Computed values

compound & space group & theory & r2SCAN square-wire resistivity ρ (w = 8 nm, T = 300 K) [μΩ-cm] \\
\hline
LaCu$_9$Zn$_4$ & I4/mcm & r²SCAN & 35.2 \\